Ni3SnN (space group Pm-3m)
functional: PBEsol+DMFT
Sommerfeld constant: 11.590 mJ/(mol K²)

Hf3ZrN (space group No. 71)
functional: DFT-r2SCAN
hull distance: 112 meV atom⁻¹
crystal binding energy relative to isolated atoms: 6.65 eV per atom
electronic density of states at the Fermi level N(EF): 0.89 per eV per atom
Sommerfeld parameter γ from the bare DOS at EF: 10.45 mJ/(mol K²)
D_calc: 11.47 g/cm³
formation enthalpy with spin-orbit coupling: -0.735 eV per atom

Ba3In7Sn4 (space group C2/m)
functional: DFT-r2SCAN
hull distance: 56 meV atom⁻¹
crystal binding energy relative to isolated atoms: 3.02 eV per atom
electronic density of states at the Fermi level N(EF): 0.37 per eV per atom
Sommerfeld parameter γ from the bare DOS at EF: 12.2 mJ/(mol K²)
D_calc: 6.44 g/cm³
formation enthalpy with spin-orbit coupling: -0.453 eV per atom

hexatitanic acid (Ti6O11(OH)2) (space group No. 12)
functional: DFT-r2SCAN
isochoric heat capacity CV at T = 50 K: 34 J/(mol K)
isochoric heat capacity CV at T = 100 K: 124 J/(mol K)
isochoric heat capacity CV at T = 200 K: 277 J/(mol K)
isochoric heat capacity CV at T = 298 K: 363 J/(mol K)
isochoric heat capacity CV at T = 600 K: 460 J/(mol K)
isochoric heat capacity CV at T = 1000 K: 491 J/(mol K)